DFT results

Task: estimate the r2SCAN+U result for LaMnGaO$_{5}$ (Pbam, no. 55).
Answer: bulk modulus 179 GPa

Task: estimate the r2SCAN+U result for Cu$_{5}$FeAlRh$_{5}$O$_{13}$ (P3m1, no. 156).
Answer: bulk modulus 187 GPa

Q: What does r2SCAN+rVV10 give for Sr$_{4}$Te$_{3}$S (P2/c, no. 13)?
A: The bulk modulus is 40 GPa.

Q: What does r2SCAN+U give for NbV3O8 (Cm)?
A: The bulk modulus is 166 GPa.

Q: What does r²SCAN give for Ag$_{2}$InGaS$_{4}$ (I-4, no. 82)?
A: The bulk modulus is 63 GPa.

Task: estimate the PBEsol result for ZnSnCl$_{6}$ (R-3, no. 148).
Answer: bulk modulus 29 GPa

Task: estimate the r2SCAN+rVV10 result for Pt2Se3 (R-3m).
Answer: bulk modulus 59 GPa

Q: What does r²SCAN give for Zr$_{6}$SnO$_{2}$F$_{22}$ (P6$_{3}$mc, no. 186)?
A: The bulk modulus is 118 GPa.

Q: What does PBEsol give for CeNF (R-3m, no. 166) (at the lattice parameters of ThNF)?
A: The bulk modulus is 61 GPa.

Task: estimate the PET-MAD-S 1.6 (machine-learned potential) result for LiAg3Hg2Si2Se8 (P1).
Answer: bulk modulus 44 GPa

Task: estimate the SevenNet-0 (machine-learned potential) result for RuRh$_{4}$Al$_{5}$ (P4/mmm, no. 123).
Answer: bulk modulus 203 GPa

Task: estimate the r²SCAN result for Sc$_{4}$CoPd$_{3}$ (P4/mmm, no. 123).
Answer: bulk modulus 115 GPa